Calculated properties

Task: estimate the PET-OMat-S+D3(BJ) (machine-learned potential) result for Ga₂N₇Sc₂Y₃ [I4/mmm].
Answer: lowest q = 0 optical phonon frequency ν_opt (minus sign if imaginary) -214.0 1/cm

Task: estimate the DFT-HSE06 result for MgPd₄Ti [Cmmm].
Answer: lowest q = 0 optical phonon frequency ν_opt (minus sign if imaginary) 54.19 1/cm

Q: What does DFT-r2SCAN give for MnNi₂Pt₂ [C2/m] (remark: not the ground state)?
A: The lowest q = 0 optical phonon frequency ν_opt (minus sign if imaginary) is 117.2 1/cm.

Q: What does DFT-PBEsol give for TaVMoRu [P4mm] (+1.5% biaxial strain in the (100) plane, other dimensions held)?
A: The lowest q = 0 optical phonon frequency ν_opt (minus sign if imaginary) is 116.2 1/cm.